Simulation summary

r²SCAN gives CrVO4-type InPO4 in Cmcm a net spin moment of 0.00 Bohr magnetons per atom.